r2SCAN+rVV10 predicts that CsDyCdSe3 (space group Cmcm, orthorhombic) (at T = 600 K) has a phonon thermal conductivity along the a axis of 0.96 W m⁻¹ K⁻¹, a LTC along the b-axis of 0.32 W m⁻¹ K⁻¹ and a c-axis lattice thermal conductivity of 0.73 W m⁻¹ K⁻¹.

DFT-r2SCAN gives Ca2ScRh5Si2 (space group P4/mbm) a reflectance at a wavelength of 450 nm of 38 %, a reflectance at a wavelength of 550 nm of 47 %, a reflectance at a wavelength of 633 nm of 51 % and a reflectance at a wavelength of 650 nm of 52 %.

HSE06+BSE gives YTaO4 (space group Cmc21) (+1.5% uniaxial strain along [001]) an electron–hole binding energy of the lowest direct excitonic state of 0.490 eV, a lowest bright exciton energy of 4.808 eV and a refractive index n at 589 nm with electron-hole interaction of 2.205.

DFT-r2SCAN predicts that Ti3Mn3O (space group Fd-3m, cubic) has a crystallographic density Dx of 6.05 g/cm^3, an E_coh of 4.70 eV/atom and an electronic density of states at the Fermi level N(EF) of 0.71 per eV per atom.

r2SCAN+rVV10 predicts that non-crystalline As25Se18Te57 (remark: a learned potential made the glass; this method failed its lab check; its conductivities tend to be low) has a harmonic (Allen-Feldman) thermal conductivity at 600 K of 0.132 W m⁻¹ K⁻¹.

r2SCAN with HSE06 band edges predicts that substitutional Nd on the Ca site in Ca4NiO6 (space group R-3c, rhombohedral) (atomic position 18e: 0.37, 0, 0.25) (remark: further charges may be stable) has a full width at half maximum of the emission band at 300 K for hole capture at charge 0 of 0.53 eV.

r2SCAN+rVV10 shifted to the HSE06 gap predicts that SnSeS (space group P63mc) has a calculated absorption onset relative to the band gap of 0.74 eV, a direct absorption edge (α = 10 μm⁻¹) of 2.56 eV, a direct absorption coefficient at 589 nm of 0.68 per μm and an ideal solar conversion efficiency of a 0.5 micron thick PV cell without phonon-assisted absorption of 13.3 %.

r2SCAN+U gives Sr2BiNiO6 (space group I4/m, tetragonal) a 1D u_rms(Sr) at 0 K of 0.041 Å, a 1D u_rms(Bi) at 0 K of 0.026 Å, a 1D u_rms(Ni) at 0 K of 0.036 Å and a 1D u_rms(O) at 0 K of 0.062 Å.

DFT-r2SCAN predicts that Ru3Al4 (space group R-3m, rhombohedral) has an electronic DOS in a window of about ±0.2 eV centered on the Fermi energy of 0.411 states/eV per atom.

r2SCAN+U gives Tl2UI4Br2 (space group C2/m, monoclinic) a mh* along b of 1.9 mₑ, a hole effective mass mh* at 5° from [001] of 3.9 mₑ and an effective mass of holes at 5° to the bc-plane normal of 9.3 mₑ.

DFT-HSE06 gives LaZnAsN (space group P63mc, hexagonal) a maximum absolute local magnetic moment on N (atomic-sphere integration) of 0.20 Bohr magnetons and a maximum absolute local magnetic moment on As (atomic-sphere integration) of 0.17 Bohr magnetons.

DFT-HSE06 gives Ba3Al2N4 (space group Pnna, orthorhombic) (temperature: 300) a lattice contribution to the thermal conductivity at 300 K, maximum over all directions (Boltzmann transport, HSE06) of 5.48 W m⁻¹ K⁻¹, a directionally averaged lattice thermal conductivity κL of the isotopically pure crystal at 300 K from the HSE06 phonon BTE of 2.97 W m⁻¹ K⁻¹, a four-phonon scattering rate normalized to the total rate for heat-carrying phonons at 300 K (BTE at the HSE06 level) of 6.5 %, a phonon mean free path at 50% cumulative lattice thermal conductivity at 300 K (BTE, HSE06) of 6.0 nm, a lattice thermal conductivity along the a axis at 300 K from the Boltzmann transport equation with HSE06 of 1.66 W m⁻¹ K⁻¹ and a lattice thermal conductivity κb at 300 K from HSE06 BTE calculations of 5.48 W m⁻¹ K⁻¹.

DFT-r2SCAN gives K2MgSnTe4(1 0 0) (space group I-42m, tetragonal) a surface energy σ of 0.20 J/m².

DFT-r2SCAN predicts that Ba3SrPu2O9 (space group C2/m) has an electron DOS effective mass of 10 mₑ, an effective density of states in the conduction band at 300 K of 8.5e+20 cm^-3, a separation between the lowest conduction band and the next one of the same spin of 0.01 eV, a separation between Ec↑ and Ec↓ of 0.38 eV, a mh of 3.7 mₑ and a mdh* of 3.7 mₑ.

r2SCAN+rVV10 predicts that MnCo2Ga3 (space group P4/mmm, tetragonal) has an electronic DOS in a window of about ±0.2 eV centered on the Fermi energy of 0.388 states/eV per atom, a spin polarization ratio near the Fermi energy of -22.29 % and a maximum local spin moment of 3.275 Bohr magnetons.

DFT-r2SCAN predicts that BiCuW2O8 (space group P-1) has an elastic modulus c44 of 51.9 GPa, an elastic modulus c55 of 54.3 GPa, an elastic modulus c66 of 49.4 GPa, an elastic modulus c14 of 10.6 GPa, an elastic modulus c15 of 15.5 GPa and an elastic modulus c16 of -9.0 GPa.

DFT-r2SCAN gives Ti4NiZn (space group P4/mmm) a superconducting energy gap of 0.088 meV, a London penetration depth λL of 71 nm, a coherence length ξ of 510 nm, an electronic specific heat coefficient γ including electron-phonon enhancement of 14 mJ/(K² mol of formula units), a N_↑(EF) + N_↓(EF) of 0.68 per eV per atom and a ħΩ_p of 3.3 eV.

DFT-r2SCAN predicts that SmTbS3 (space group Pnma) has an electron DOS effective mass of 0.39 mₑ, an effective density of states in the conduction band at 300 K of 6e+18 cm^-3, an energy distance from the lowest conduction band to the next of 0.63 eV, a mh of 0.89 mₑ, a mdh* of 2.4 mₑ and a NV (300 K) of 9.1e+19 cm^-3.

DFT-r2SCAN gives BaSm2PdO5 (space group P4/mbm, tetragonal) a frequency of the highest polar LO mode of 696 cm-1.

DFT-r2SCAN gives Sr3Pd2P4 (space group C2/m, monoclinic) a superconducting critical temperature Tc at μ* = 0.10 of 5.3 K and a superconducting critical temperature Tc at μ* = 0.16 of 2.7 K.

r2SCAN+rVV10 with HSE06 band edges predicts that P63/m Si3N4(11-20) on P42/mnm TiO2(100), fit 3 has a valence band step from TiO2 to Si3N4 of 0.328 eV and a conduction band step from TiO2 to Si3N4 of 2.74 eV.

r2SCAN+rVV10 gives Cd4TeSe2S(1 0 2) (space group I-42m, tetragonal) (outermost layer Cd4TeSe2S, subsurface Cd4TeSe2S, from the bulk band edges) a surface EA of 4.80 eV.

r2SCAN+rVV10 with HSE06 band edges gives F-43m CuI(100) on F-43m InP(100), fit 2 a valence band step from InP to CuI of 0.656 eV and a conduction band step from InP to CuI of 1.83 eV.

DFT-r2SCAN predicts that antiperovskite MgNi3C has a crystallographic density Dx of 6.52 g/cm^3, a decomposition energy ΔEd (compound minus competing phases) of 55 meV per atom, an E_coh of 4.75 eV/atom and an electronic density of states at the Fermi level N(EF) of 0.96 per eV per atom.